DFT results

crystal, functional, remark, result
hexagonal aluminum nitride (11-20) with a cubic K3OI (110) overlayer, r2SCAN+rVV10, -, work per unit area to separate the interface into two free surfaces 0.295 J/m^2; shortest interatomic distance across the interface 2.87 Å; interface dipole barrier -1.06 eV
RuAl(110) on MoO2(010) (tugarinovite structure), r2SCAN+rVV10, this method failed its lab check, reversible work per unit area to separate the interface into two free surfaces 1.92 J/m^2; work of adhesion (lesser of the work of separation and twice the metal surface energy) 1.92 J/m^2; equilibrium contact angle 107 °
monoclinic arsenic telluride (001) with a cubic FeCo (110) overlayer, r2SCAN+rVV10, this method failed a lab check: work of separation, work per unit area to separate the interface into two free surfaces 2.13 J/m^2
orthorhombic IrGe (011) with a cubic potassium (110) overlayer, r2SCAN+rVV10, -, work per unit area to separate the interface into two free surfaces 1.27 J/m^2; shortest interatomic distance across the interface 3.18 Å; contact potential difference -2.39 eV
cubic magnesium silicide (110) with a cubic dysprosium oxide (110) overlayer, r2SCAN+rVV10, -, work per unit area to separate the interface into two free surfaces 1.22 J/m^2; shortest interatomic distance across the interface 1.97 Å; interface dipole barrier -2.15 eV
monoclinic Cu2SiSe3 (010) with a cubic aluminum arsenide (110) overlayer, r2SCAN+rVV10, -, work per unit area to separate the interface into two free surfaces 1.57 J/m^2; shortest interatomic distance across the interface 2.33 Å; interface dipole barrier -0.376 eV
orthorhombic chromium tetraboride (101) with a cubic nickel monoaluminide (110) overlayer, r2SCAN+rVV10, -, work per unit area to separate the interface into two free surfaces 3.32 J/m^2; shortest interatomic distance across the interface 2.01 Å; contact potential difference -0.455 eV
rhombohedral calcium carbonate (0001) with a hexagonal titanium diboride (0001) overlayer, r2SCAN+rVV10, this method failed a lab check: work of separation, work per unit area to separate the interface into two free surfaces 2.55 J/m^2
cubic cobalt disilicide (111) with a tetragonal tungsten disilicide (001) overlayer, r2SCAN+rVV10, -, work per unit area to separate the interface into two free surfaces 3.36 J/m^2; shortest interatomic distance across the interface 2.30 Å; contact potential difference -0.600 eV
cubic SiGe (110) with a hexagonal calcium monophosphide (10-10) overlayer, r2SCAN+rVV10, -, work per unit area to separate the interface into two free surfaces 1.86 J/m^2; shortest interatomic distance across the interface 2.37 Å; interface dipole barrier -2.42 eV
Cd(0001) on Ti2N(110) (anti-rutile structure), r2SCAN+rVV10, -, reversible work per unit area to separate the interface into two free surfaces 2.38 J/m^2; work of adhesion (lesser of the work of separation and twice the metal surface energy) 0.92 J/m^2; equilibrium contact angle 0 °; interface distance d_int 1.83 Å
hexagonal cobalt (10-10) with a tetragonal CoPt (100) overlayer, r2SCAN+rVV10, -, work per unit area to separate the interface into two free surfaces 4.10 J/m^2; shortest interatomic distance across the interface 2.23 Å; contact potential difference -0.30 eV
cubic HoTl (100) with a monoclinic tantalum diarsenide (20-1) overlayer, r2SCAN+rVV10, -, work per unit area to separate the interface into two free surfaces 3.41 J/m^2; shortest interatomic distance across the interface 2.68 Å; contact potential difference 1.86 eV
Pm-3m TbZn(110) on P6/mmm ScB2(10-11), r2SCAN+rVV10, -, work per unit area to separate the interface into two free surfaces 2.58 J/m^2; shortest interatomic distance across the interface 2.22 Å; contact potential difference -0.23 eV
tetragonal Cu2CdSiTe4 (001) with a rhombohedral RbLaS2 (10-14) overlayer, r2SCAN+rVV10, -, work per unit area to separate the interface into two free surfaces 0.593 J/m^2; shortest interatomic distance across the interface 2.22 Å; interface dipole barrier -1.15 eV
cubic iron monosilicide (110) with a cubic copper(I) chloride (110) overlayer, r2SCAN+rVV10, -, work per unit area to separate the interface into two free surfaces 1.56 J/m^2; shortest interatomic distance across the interface 2.27 Å
Ni(001) on HfSiO4(100) (zircon structure), r2SCAN+rVV10, this method failed a lab check: a work of adhesion's change between two substrates, reversible work per unit area to separate the interface into two free surfaces 1.33 J/m^2; work of adhesion (lesser of the work of separation and twice the metal surface energy) 1.33 J/m^2; equilibrium contact angle 123 °
Cmcm ZrSi2(001) on Fm-3m Mg2Si(111), r2SCAN+rVV10, this method failed a lab check: work of separation, work per unit area to separate the interface into two free surfaces 1.17 J/m^2
orthorhombic MgTe2O5 (110) with a tetragonal CoGa3 (100) overlayer, r2SCAN+rVV10, this method failed a lab check: work of separation, work per unit area to separate the interface into two free surfaces 1.00 J/m^2
rhombohedral Te4O9 (0001) with a trigonal tin disulfide (0001) overlayer, r2SCAN+rVV10, -, work per unit area to separate the interface into two free surfaces 0.269 J/m^2; shortest interatomic distance across the interface 3.22 Å; interface dipole barrier -0.00784 eV
hexagonal thallium (10-11) with an orthorhombic Ti3B4 (001) overlayer, r2SCAN+rVV10, -, work per unit area to separate the interface into two free surfaces 1.84 J/m^2; shortest interatomic distance across the interface 2.86 Å; contact potential difference 0.29 eV
hexagonal tungsten diboride (0001) with a hexagonal AuSn (0001) overlayer, r2SCAN+rVV10, -, work per unit area to separate the interface into two free surfaces 3.02 J/m^2; shortest interatomic distance across the interface 2.77 Å; contact potential difference -0.51 eV
Im-3m Mo(111) on P63/mmc Cr2AlC(0001), r2SCAN+rVV10, -, work per unit area to separate the interface into two free surfaces 4.57 J/m^2; shortest interatomic distance across the interface 2.31 Å; contact potential difference -0.720 eV
cubic tetrairon nitride (110) with a hexagonal strontium (0001) overlayer, r2SCAN+rVV10, -, work per unit area to separate the interface into two free surfaces 2.35 J/m^2; shortest interatomic distance across the interface 2.41 Å; contact potential difference -1.26 eV